We ran r²SCAN on Ir2ZrHfLa (I-4m2) and found that its EFG tensor eigenvalue Vzz for La is 8.03 ×10²¹ V/m², its asymmetry parameter of the electric field gradient at La is 0.00, its La NQCC (absolute value) is 40.0 MHz, its highest ν_NQR(La) is 8.58 MHz and its asymmetry parameter of the electric field gradient at Hf is 0.00.